Computed values

Task: estimate the r2SCAN result for Y3Zn4In2 in C2/m.
Answer: elastic constant (C44) 59.0 GPa, elastic constant (C55) 35.8 GPa, elastic constant (C66) 54.3 GPa, elastic constant (C15) -16.9 GPa, elastic constant (C25) 5.0 GPa and elastic constant (C35) -14.3 GPa

Q: What does vdW-DF3-opt2 give for PtPdCs<sub>4</sub>H<sub>4</sub> in #65?
A: The volume is 25 Å³ per atom.

Task: estimate the r2SCAN+rVV10 result for CsScGeS3 in P2_1/m (T = 300 K).
Answer: cubic forces at classical thermal displacements percent of harmonic 20, four phonon percent of heat carrying phonons scattering 8 and tunnelling percent of conductivity 9

Q: What does r2SCAN+rVV10 with HSE06 band edges give for Li on Cd's site in Cu2CdGeTe2Se2 in Fmm2?
A: The transition level above valence band (0/-1) is 0.03 eV and the transition level below conduction band (0/-1) is 0.58 eV.

Q: What does r2SCAN give for GaZn<sub>4</sub>Ir in #15?
A: The field gradient Vzz (Ga) is -16.1 ×10²¹ V/m², the field gradient's asymmetry (Ga) is 0.30, the quadrupole coupling size (Ga) is 66.6 MHz and the highest NQR line (Ga) is 33.8 MHz.

Task: estimate the r2SCAN+SOC result for positive charge carriers (holes) in SrZnC<sub>2</sub>O<sub>6</sub> in #148.
Answer: Seebeck coefficient at 900 K (doping 1e+18 per cm³) 859 μV/K, Seebeck coefficient at 900 K (doping 1e+19 per cm³) 660 μV/K, Seebeck coefficient at 900 K (doping 1e+20 per cm³) 462 μV/K and Seebeck coefficient at 900 K (doping 1e+21 per cm³) 265 μV/K

Q: What does HSE06 give for ZrLa<sub>2</sub>CaO<sub>6</sub> in #148?
A: The calculated least direct gap is 5.97 eV and the calculated band gap with spin-orbit coupling is 5.91 eV.

Task: estimate the r2SCAN result for CuSr<sub>2</sub>H<sub>6</sub> in #139.
Answer: quadrupole coupling size (Cu) 21.5 MHz and highest NQR line (Cu) 10.8 MHz